When potassium selenate (K2SeO4) (space group #14) is calculated with r2SCAN+rVV10, the cell volume V (Z = 8) is 832.2 Å³.

When lanthanum magnesium nickel nitride (LaMgNiN3) (space group #12) is calculated with r2SCAN, the unit cell volume (Z = 4) is 390.5 Å³.

We ran r2SCAN on strontium zinc arsenide (SrZn2As2) (space group #164) and found that its unit cell volume (Z = 1) is 111.8 Å³ and its volume per atom is 22.36 Å³.

We ran PET-OMAD-S (machine-learned potential) on RuSn2 (space group P42/mnm) and found that its cell volume (Z = 2) is 139.3 Å³.

We ran HISS on PdRuGe (space group P63/mmc) and found that its unit cell volume (6 atoms) is 83.64 Å³.

We ran optPBE-vdW on In2Ga2PAs3 (space group #160) and found that its unit-cell volume (hexagonal axes) is 630.3 Å³, its number of atoms in the cell is 24 and its volume per atom is 26.26 Å³.

We ran HSE06 on YFeB2O6 (space group #148) (remark: not the ground state) and found that its cell volume V (hexagonal axes, Z = 3) is 310.4 Å³ and its volume per atom is 10.35 Å³.

We ran PBEsol on strontium iron cobalt oxide (Sr2FeCoO6) (space group #225) and found that its volume of the conventional unit cell is 432.3 Å³ and its number of formula units Z is 4.

We ran PBEsol on InGaSb2 (space group P3m1) and found that its cell volume (12 atoms) is 379.4 Å³.

When lanthanum cobalt fluoride (LaCo2F7) (space group #4) is calculated with r2SCAN+U, the cell volume is 516.0 Å³ and the number of formula units Z is 4.

When magnesium tin bromide (MgSnBr6) (space group #149) is calculated with WC, the unit cell volume is 220.6 Å³, the number of atoms in the cell is 8 and the volume per atom is 27.57 Å³.

We ran MACE-MPA-0+D3(BJ) (machine-learned potential) on zincblende magnesium selenide (space group #216) and found that its cell volume V is 208.8 Å³ and its number of formula units Z is 4.

When PbCdSeTe (space group R3m) is calculated with PBEsol, the cell volume V (hexagonal axes, 12 atoms) is 341.6 Å³.

We ran PBEsol on ZnBeSeTe (space group #156) and found that its unit cell volume (Z = 3) is 268.1 Å³.

We ran PET-OMat-S+D3(BJ) (machine-learned potential) on SiTeS (space group #46) and found that its cell volume (Z = 4) is 344.8 Å³.

We ran r2SCAN on ScTlGeBr6 (space group #149) and found that its cell volume V (Z = 1) is 311.0 Å³.